Computed values

According to r2SCAN meta-GGA, Zr2Cu7 (space group C2/m) has an elastic stiffness C44 of 50.3 GPa, an elastic stiffness C55 of 38.6 GPa, an elastic stiffness C66 of 62.6 GPa, an elastic stiffness C15 of -22.7 GPa, an elastic stiffness C25 of 21.8 GPa and an elastic stiffness C35 of 13.9 GPa. According to r²SCAN+U, monoclinic CrMoO₈Sr₄ (space group C2/m, #12) has an elastic stiffness C46 of -3.5 GPa. According to r²SCAN+rVV10, monoclinic GeSe₃Sr (space group C2/m, #12) has an elastic stiffness C11 of 47.8 GPa, an elastic stiffness C12 of 23.9 GPa, an elastic stiffness C13 of 28.1 GPa, an elastic stiffness C22 of 75.0 GPa, an elastic stiffness C23 of 27.9 GPa and an elastic stiffness C33 of 47.0 GPa. At the r2SCAN meta-GGA level, orthorhombic AlInO₄Zn (space group Cmcm, #63) shows an elastic stiffness C11 of 271 GPa, an elastic stiffness C12 of 86.2 GPa, an elastic stiffness C13 of 80.9 GPa, an elastic stiffness C22 of 324 GPa, an elastic stiffness C23 of 167 GPa and an elastic stiffness C33 of 347 GPa. According to r2SCAN meta-GGA, Sr3Au2Ge2 (space group C2/m) has an elastic stiffness C11 of 75.1 GPa, an elastic stiffness C12 of 35.6 GPa, an elastic stiffness C13 of 32.9 GPa, an elastic stiffness C22 of 77.3 GPa, an elastic stiffness C23 of 32.9 GPa and an elastic stiffness C33 of 74.1 GPa. According to r²SCAN+rVV10, trigonal Br₆Pu₂Rb (space group P-31m, #162) has an elastic stiffness C11 of 25.5 GPa, an elastic stiffness C12 of 16.2 GPa, an elastic stiffness C13 of 10.3 GPa, an elastic stiffness C33 of 13.8 GPa, an elastic stiffness C44 of 5.3 GPa and an elastic stiffness C15 of 2.8 GPa. At the r²SCAN+rVV10 level, monoclinic C₈H₈N₄O₂S (space group Cc, #9) shows an elastic stiffness C46 of -2.2 GPa. According to r²SCAN+rVV10, PtVSe4 (space group Cm) has an elastic stiffness C44 of 42.6 GPa, an elastic stiffness C55 of 11.1 GPa, an elastic stiffness C66 of 11.7 GPa, an elastic stiffness C15 of 1.7 GPa, an elastic stiffness C25 of -3.7 GPa and an elastic stiffness C35 of -16.7 GPa. At the r2SCAN meta-GGA level, orthorhombic Mo₂Ni₆P₃ (space group Pmmn, #59) shows an elastic stiffness C11 of 303 GPa, an elastic stiffness C12 of 204 GPa, an elastic stiffness C13 of 206 GPa, an elastic stiffness C22 of 343 GPa, an elastic stiffness C23 of 169 GPa and an elastic stiffness C33 of 350 GPa. At the r2SCAN meta-GGA level, tetragonal Si₂Ta₂W (space group P4/mbm, #127) shows an elastic stiffness C11 of 436 GPa, an elastic stiffness C12 of 154 GPa, an elastic stiffness C13 of 171 GPa, an elastic stiffness C33 of 322 GPa, an elastic stiffness C44 of 166 GPa and an elastic stiffness C66 of 140 GPa. According to r²SCAN+U, orthorhombic LaMoO₄ (space group Cmcm, #63) has an elastic stiffness C44 of 50.5 GPa, an elastic stiffness C55 of 66.3 GPa and an elastic stiffness C66 of 15.6 GPa. At the r2SCAN meta-GGA level, hexagonal Mn₇P₄ (space group P-6m2, #187) shows an elastic stiffness C11 of 251 GPa, an elastic stiffness C12 of 71.8 GPa, an elastic stiffness C13 of 70.9 GPa, an elastic stiffness C33 of 190 GPa and an elastic stiffness C44 of 76.4 GPa.